quadruple perovskite Fe₄Cu₃LaO₁₂ by r²SCAN+U -> energy above the ground-state hull 0.0 meV atom⁻¹, ρ 6.04 g/cm3